First-principles data

formula & space group & method & states at Fermi level with spin-orbit coupling [per eV per atom] \\
\hline
Ba3CaAu4 & P4/mmm & r2SCAN & 0.70 \\